First-principles data

Pu2UK2Se6 [No. 12]; r²SCAN+rVV10; energy above hull 18 meV/atom; cohesive energy 4.60 eV/atom; density 5.99 g/cm³; formation energy with spin-orbit coupling -1.725 eV/atom
Cs3Au2Br [Immm]; r2SCAN; energy above hull 46 meV/atom; cohesive energy 2.58 eV/atom; density 4.98 g/cm³; formation energy with spin-orbit coupling -0.831 eV/atom